First-principles data

1. Mn2AuH [I-4m2]: DFT (r2SCAN) unit cell volume (8 atoms) 101.0 Å³
2. Ge5Sn [Imm2]: DFT-PBEsol unit cell volume 296.0 Å³, number of formula units Z 2
3. ZrNbN2 [P-6m2]: DFT-PBEsol unit cell volume (Z = 1) 44.21 Å³
4. BaVO2H [P4/mmm]: DFT (r2SCAN) unit cell volume (Z = 1) 62.32 Å³
5. WSi [P-6m2]: DFT (r2SCAN) unit cell volume (2 atoms) 29.55 Å³, volume per atom 14.77 Å³
6. Ca3Pd2Cu [Pnma]: DFT (r2SCAN) unit cell volume 565.0 Å³, number of atoms in the cell 24
7. RbLuTe2 [P6_3/mmc]: DFT (r2SCAN) unit cell volume 291.0 Å³, number of atoms in the cell 8
8. Ti2MoAl3 [Cmmm]: hybrid DFT (HSE06) unit cell volume (Z = 2) 186.4 Å³, volume per atom 15.53 Å³
9. SbAsV2O8 [P1]: DFT (r2SCAN) unit cell volume (12 atoms) 144.1 Å³
10. AuCrF7 [P-1]: r2SCAN+U+rVV10 unit cell volume 238.0 Å³, number of atoms in the cell 18
11. TiPt2Cu [I4/mmm]: EAM (force field) unit cell volume (8 atoms) 115.1 Å³
12. HfGeSi [F222]: r2SCAN+rVV10 unit cell volume (Z = 8) 399.1 Å³
13. SnSiO4 [Pmmm]: SevenNet-0 (machine-learned potential) unit cell volume 124.3 Å³, number of formula units Z 2, volume per atom 10.36 Å³
14. Cs3SrBiZrTe3 [P21/c]: DFT (r2SCAN) unit cell volume (Z = 4) 1743 Å³
15. Rh2CuPb [Fm-3m]: r2SCAN+SOC unit cell volume (Z = 4) 244.8 Å³
16. Sn5O2(PO4)2 [C2]: DFT (r2SCAN) unit cell volume 601.8 Å³, number of formula units Z 2